First-principles data

Calculations on Cs3LaV2O8 (P-3m1) with r²SCAN+rVV10 yield a volume of the unit cell of 276.4 Å³ and a number of atoms in the cell of 14.